DFT results

According to r2SCAN, orthorhombic Ga1 Sc6 Si2 in Immm has a unit cell volume (36 atoms) of 738.0 Å³ and a volume per atom of 20.50 Å³.